Crystal  Space group  Theory  Result
monoclinic TaCOF7  No. 8  rev-vdW-DF2  unit-cell volume (20 atoms) 297.4 Å³
orthorhombic MnMg9O10  No. 65  r2SCAN meta-GGA  unit-cell volume (Z = 2) 379.6 Å³; volume per atom 9.490 Å³
trigonal Rb2GeTeO6  No. 163  r2SCAN meta-GGA  cell volume 308.4 Å³; number of atoms in the cell 20; volume per atom 15.42 Å³
orthorhombic AgBC4P2N2  No. 35  PET-OMAD-S (machine-learned potential)  volume of the conventional unit cell 447.1 Å³; number of atoms in the cell 20
CdSn4S5  I4  vdW-DF3-opt1  unit cell volume (20 atoms) 470.9 Å³
Mg3Cd2ZnTe6  P-4m2  HSE06 hybrid DFT  conventional cell volume (Z = 1) 400.7 Å³; volume per atom 33.40 Å³
tetragonal BiPt2Y5  No. 140  r2SCAN meta-GGA  unit cell volume (32 atoms) 839.7 Å³
tetragonal BiBa2O4  No. 139  r2SCAN meta-GGA  unit cell volume 256.9 Å³; number of formula units Z 2
trigonal Sn2AgAu  No. 156  LAK  cell volume (12 atoms) 304.9 Å³
Ni(NO3)2·6H2O  P-1  r2SCAN+U+rVV10  unit cell volume 441.2 Å³; number of formula units Z 2; volume per atom 8.170 Å³
hexagonal titanium monosulfide  No. 187  optB88-vdW  unit cell volume (Z = 1) 29.91 Å³
orthorhombic Th2NiMgN4  No. 25  PET-MAD-S 1.6 (machine-learned potential)  unit-cell volume 118.4 Å³; number of formula units Z 1; volume per atom 14.80 Å³